Task: estimate the HSE06 result for hexagonal K3Bi [P6_3/mmc].
Answer: conventional cell volume 364.4 Å³ and number of formula units Z 2

Q: What does PET-OMAD-S (machine-learned potential) give for intermetallic Ti3Ru2Ir [P4/mmm]?
A: The unit cell volume (Z = 1) is 85.68 Å³.

Task: estimate the WC result for CaTaNO2 [I4/mcm].
Answer: cell volume 241.6 Å³ and number of formula units Z 4

Task: estimate the MEAM (force field) result for Mn [Im-3m].
Answer: unit cell volume (2 atoms) 24.93 Å³ and volume per atom 12.47 Å³

Q: What does r2SCAN+rVV10 give for SbSiI6Cl [P-3]?
A: The unit-cell volume is 756.7 Å³, the number of atoms in the cell is 18 and the volume per atom is 42.04 Å³.

Task: estimate the PBE result for double perovskite Sr2AlTaO6.
Answer: volume of the unit cell (40 atoms) 485.6 Å³

Q: What does PBE give for intermetallic Li3Ag2 [P4/mmm]?
A: The volume of the unit cell is 163.6 Å³ and the number of atoms in the cell is 10.

Q: What does PBEsol give for scheelite-type SrZnF4?
A: The unit-cell volume is 343.4 Å³ and the number of formula units Z is 4.

Q: What does r2SCAN give for PdPt31S32 (palladium platinum sulfide) [Immm]?
A: The cell volume V (128 atoms) is 2390 Å³ and the volume per atom is 18.67 Å³.

Task: estimate the r2SCAN result for Sc4CuAg3O8 (scandium copper silver oxide) [Imm2].
Answer: cell volume V (32 atoms) 435.3 Å³ and volume per atom 13.60 Å³

Q: What does r2SCAN give for Hf6MnAs2 [P-62m]?
A: The unit cell volume (Z = 1) is 171.0 Å³.

Task: estimate the r2SCAN result for Mn3WS6 [R3].
Answer: cell volume V (hexagonal axes) 562.8 Å³ and number of formula units Z 3